First-principles data

[r²SCAN] monoclinic PdAuGe2 in #11: states at Fermi level with spin-orbit coupling = 0.29 per eV per atom
[r²SCAN] tetragonal YSc3Cu4 in #123: field gradient Vzz (Y) = -0.88 ×10²¹ V/m², field gradient's asymmetry (Y) = 0.00, field gradient Vzz (Cu) = 1.19 ×10²¹ V/m², field gradient's asymmetry (Cu) = 0.15, quadrupole coupling size (Cu) = 6.34 MHz, highest NQR line (Cu) = 3.18 MHz